formula	symmetry	functional	result
AlSrZn11	C2/m	r2SCAN	G 54.3 GPa; E-modulus 132 GPa; Poisson ratio 0.21; crystallographic density D_x 6.65 g/cc; B 76.2 GPa; universal elastic anisotropy (A_U) 0.17
NaSb	P2_1/c	r²SCAN+rVV10	G 11 GPa; E-modulus 29 GPa
zircon-type CaCrO4	-	r2SCAN	G 31 GPa; E-modulus 82 GPa
CaO11P2Ta2	C2/c	r2SCAN	G 56.9 GPa; E-modulus 143 GPa; Poisson ratio 0.26; crystallographic density D_x 5.05 g/cc; B 93.3 GPa; universal elastic anisotropy (A_U) 0.64
BiSnTaO6	P-31c	r2SCAN	G 64.8 GPa; E-modulus 169 GPa; Poisson ratio 0.31; crystallographic density D_x 8.15 g/cc; B 137 GPa; universal elastic anisotropy (A_U) 0.65
Ag4Ca4Sr3	Immm	r2SCAN	G 10.0 GPa; E-modulus 26.7 GPa; Poisson ratio 0.33; crystallographic density D_x 3.90 g/cc; B 26.9 GPa; universal elastic anisotropy (A_U) 0.67
Y2TaRh4Ge3	P-4m2	r2SCAN	G 41.4 GPa; E-modulus 114 GPa; Poisson ratio 0.38; crystallographic density D_x 9.17 g/cc; B 158 GPa; universal elastic anisotropy (A_U) 0.54
haydeeite (Cl2Cu3H6MgO6)	-	r²SCAN+rVV10	G 29.0 GPa; E-modulus 73.2 GPa; Poisson ratio 0.26; crystallographic density D_x 3.39 g/cc; B 49.3 GPa; universal elastic anisotropy (A_U) 0.52